DFT results

cubic Ca₂Si was studied in DFT (LDA), where its frequency of the lowest Γ-point optical mode (negative values denote imaginary frequencies) equals 194.1 cm-1.

Within r2SCAN+U+rVV10, VOI₂ (space group #71) is found to have a principal EFG component Vzz at the V site of -12.1 ×10²¹ V/m², a V-site field-gradient asymmetry parameter of 0.01, a V quadrupolar coupling constant CQ (absolute value) of 15.2 MHz, a highest nuclear quadrupole resonance frequency of vanadium of 3.26 MHz, a principal EFG component Vzz at the O site of -1.40 ×10²¹ V/m² and an O-site field-gradient asymmetry parameter of 0.07.

Within DFT (r2SCAN), W₃Mo (space group #139) is found to have a total e–ph coupling constant of 0.29, a proportion of the total e-ph coupling strength λ carried by the three lowest-lying branches of 12 %, a superconducting transition temperature of 0.00 K, an anisotropic superconducting transition temperature of 0.00 K, a γ (with electron-phonon mass enhancement) of 5.1 mJ/(K² mol of formula units) and a sum of the spin-up and spin-down DOS at the Fermi energy of 0.42 per eV per atom.

Zr₃Ir₅ (space group #65) was studied in DFT (r2SCAN), where its bulk modulus K equals 236 GPa.

Y₂CuGa (space group #123) was studied in DFT (r2SCAN), where its Y 4d orbital occupancy per atom equals 2.1, its mean energy of the filled yttrium 4d states measured from the Fermi level equals -2.06 eV, its Cu 3d orbital occupancy per atom equals 9.7, its mean energy of the filled copper 3d states measured from the Fermi level equals -3.01 eV, its Ga 4s orbital occupancy per atom equals 1.2 and its mean energy of the filled gallium 4s states measured from the Fermi level equals -6.46 eV.

Within r2SCAN+U, ZnInMoO₄ (space group #74) is found to have an atomic volume of 12.4 Å3/atom.

Within PET-OMat-S (machine-learned potential), Al₄NP₂As (space group #115) is found to have a GH of 49.43 GPa, a Young's modulus (Voigt–Reuss–Hill average) of 125.7 GPa, a C11 of 168.9 GPa, a C12 of 46.66 GPa, a C13 of 69.89 GPa and a C33 of 117.3 GPa.

Within DFT (r2SCAN), InGa3As4 (space group P-43m) is found to have a temperature coefficient of the conduction band edge at 300 K (fixed lattice) of -0.07 meV/K, a CBM ZPR (fixed lattice) of -10 meV and a fixed-lattice ΔE_CBM(300 K) of -27 meV.

Within DFT (r2SCAN), Cu₂TiS₃ (space group #9) is found to have a me* (⊥ ab) of 1.1 m0, a conduction-band effective mass along a of 1.9 m0 and a b-axis electron effective mass of 2.3 m0.

Sr₂PdIrO₆ (space group #12) was studied in DFT (r2SCAN), where its antiferromagnetic ordering temperature equals 64 K, its mean-field critical temperature equals 94 K, its Curie–Weiss θ equals -75 K, its magnon bandwidth equals 20 meV, its spin-wave velocity along the fastest direction equals 10 km/s and its min. magnon speed equals 2.2 km/s.

Within r2SCAN+rVV10, UOSeBr (space group #160) is found to have a μ0M of 0.13 T.

N-type carriers in CaB₁₂H₁₂ (space group #15) was studied in r2SCAN + spin-orbit coupling, where its thermopower at 300 K for a doping level of 1e+18 cm⁻³ equals -447 μV/K, its thermopower at 300 K for a doping level of 1e+19 cm⁻³ equals -253 μV/K and its thermopower at 300 K for a doping level of 1e+20 cm⁻³ equals -94 μV/K.